{"compound": "V2SiO5", "space_group": "Fddd", "method": "r2SCAN+U", "volume of the unit cell (Z = 8) [Å³]": 718.1}
{"compound": "Cd2KRbCl4Br2", "space_group": "I4/mmm", "method": "hybrid DFT (HSE06)", "volume of the unit cell [Å³]": 604.6, "number of formula units Z": 2, "volume per atom [Å³]": 30.23}
{"compound": "BiPt9Sc2", "space_group": "P4/mmm", "method": "DFT (r2SCAN)", "unit cell volume (Z = 1) [Å³]": 196.3}
{"compound": "Bi2GaIn6", "space_group": "Amm2", "method": "r2SCAN+rVV10", "unit cell volume [Å³]": 494.3, "number of atoms in the cell": 18}
{"compound": "PbGa2MgN4", "space_group": "I-42m", "method": "DFT (LDA)", "volume of the unit cell (16 atoms) [Å³]": 203.5}
{"compound": "potassium hexachlorotantalate(IV)", "space_group": "Fm-3m", "method": "SevenNet-l3i5 (machine-learned potential)", "unit cell volume [Å³]": 1063, "number of atoms in the cell": 36}
{"compound": "wurtzite gallium arsenide", "space_group": "P63mc", "method": "PBEsol+D3(BJ)", "cell volume V [Å³]": 90.23, "number of atoms in the cell": 4}
{"compound": "ordered GaAs0.4Sb0.6", "space_group": "I-4m2", "method": "PET-OMAD-S (machine-learned potential)", "volume of the conventional unit cell (20 atoms) [Å³]": 521.9}